LaNi4Al (space group P-6m2) was studied in PET-OMat-S (machine-learned potential), where its cell volume V (6 atoms) equals 89.66 Å³. Hg2In2S (space group R-3m) was studied in r²SCAN, where its cell volume V (hexagonal axes) equals 372.0 Å³ and its number of formula units Z equals 3. Within GGA-PBEsol, CN2Zn (space group #166) is found to have a cell volume V (hexagonal axes, Z = 3) of 125.4 Å³. Br2ClNbO (space group #5) was studied in r²SCAN+rVV10, where its cell volume V (20 atoms) equals 498.8 Å³ and its volume per atom equals 24.94 Å³. Within WC, MgO3Ti (space group #12) is found to have a cell volume V of 210.7 Å³ and a number of formula units Z of 4. ilmenite-type CoO3Ti was studied in MACE-MPA-0 (machine-learned potential), where its cell volume V (hexagonal axes, 30 atoms) equals 319.5 Å³. Within GGA-PBEsol, Ru2Co2NiSi10 (space group R3m) is found to have a cell volume V (hexagonal axes) of 605.9 Å³, a number of atoms in the cell of 45 and a volume per atom of 13.47 Å³. Ge2RuTi2 (space group #127) was studied in r²SCAN, where its cell volume V (Z = 2) equals 153.9 Å³. Within PET-OMAD-S (machine-learned potential), fluorite CdF2 (space group #225) is found to have a cell volume V of 156.6 Å³ and a number of atoms in the cell of 12. Within r²SCAN+rVV10, Zr2MoSi2 (space group C2/m) is found to have a cell volume V (20 atoms) of 348.1 Å³. Within GGA-PBE, CHf2N3SiTi3 (space group #44) is found to have a cell volume V (20 atoms) of 257.8 Å³. Within r²SCAN+D4, AgI5Na4 (space group #71) is found to have a cell volume V of 640.6 Å³ and a number of formula units Z of 2.